Simulation summary

Formula, Symmetry, Theory, Real part of the dielectric function at 633 nm, ε2 at 633 nm
Sc₃RhIn₂GaGe₂, Amm2, DFT (r2SCAN), 11, 19
CaZn₂Al₄, Cmmm, DFT (r2SCAN), -14, 32